Calculated properties

| Formula | Symmetry | Case | Method | Mean linear-response U [eV] | Metal–ligand Hubbard ⟨V⟩ (LR) [eV] | d-projected weight at the valence-band maximum (VBM) within PBEsol+U+V [%] |
|---|---|---|---|---|---|---|
| Ni3CsF12 | P-3 | element: Ni | PBEsol+U+V | 8.42 | 1.28 | 1 |